Within r2SCAN, Hf5In2B8 [Immm] is found to have a volume of 12.8 Å^3/atom.